First-principles data

Ge$_4$CuSSe$_4$ (R3m) was studied in PBEsol (remark: without LO-TO splitting), where its maximum zone-center phonon frequency (no LO-TO splitting) equals 320 cm-1.